| Formula | Space group | Method | Result |
|---|---|---|---|
| La3Sn | No. 221 | DFT-LDA | cell volume V (Z = 1) 121.1 Å³ |
| In2CAt2 | No. 164 | rev-vdW-DF2 | cell volume V 133.0 Å³; number of formula units Z 1 |